orthorhombic InCuCoGd₆ (Immm)
functional: r2SCAN
cell volume: 971.3 Å³
number of atoms in the cell: 36

orthorhombic Al₂Sc₂YN₅ (Imm2)
functional: PET-MAD-S 1.6+D3(BJ) (machine-learned potential)
unit cell volume: 216.2 Å³
number of atoms in the cell: 20

hexagonal NbMoS₄ (P6̄m2)
functional: r2SCAN+D3(BJ)-ATM
unit cell volume: 113.3 Å³
number of formula units Z: 1

HfPtSe4 (P2/m)
functional: vdW-DF-cx
volume of the conventional unit cell (Z = 1): 137.6 Å³

tetragonal HgCd₄Te₅ (I4̄m2)
functional: r2SCAN
cell volume V (20 atoms): 706.3 Å³

tetragonal PbCs₂Cl₂At₂ (I4/mmm)
functional: PBEsol
volume of the unit cell: 611.8 Å³
number of formula units Z: 2
volume per atom: 43.70 Å³

CsCl-type RhHf
functional: revPBE+D3
unit-cell volume (2 atoms): 33.72 Å³

monoclinic MoZn₂O₅ (C2/c)
functional: r2SCAN
unit-cell volume (32 atoms): 442.9 Å³
volume per atom: 13.84 Å³

trigonal LaCa₇N₃ (P3m1)
functional: rev-vdW-DF2
unit cell volume: 286.9 Å³
number of formula units Z: 1
volume per atom: 26.08 Å³

Hf3In3Al2 (P-62m)
functional: HSE06
cell volume: 164.8 Å³
number of atoms in the cell: 8

AuZnP3 (C2/m)
functional: SevenNet-0 (machine-learned potential)
conventional cell volume: 378.6 Å³
number of atoms in the cell: 20

monoclinic Sn₆Cu₃Co₈Zr₇Sc₃Li₄Sb₄ (Cm)
functional: r2SCAN
cell volume: 1189 Å³
number of atoms in the cell: 70